Simulation summary

## CoCr3Te6 in P-31c
DFT (r2SCAN) results
max. atomic moment: 3.28 μ_B
spontaneous magnetization: 0.44 T
modulus of the electron spin polarization P(EF): 82 %
energetic preference for ferromagnetism over the lowest-lying alternative ordering: 65 meV per magnetic atom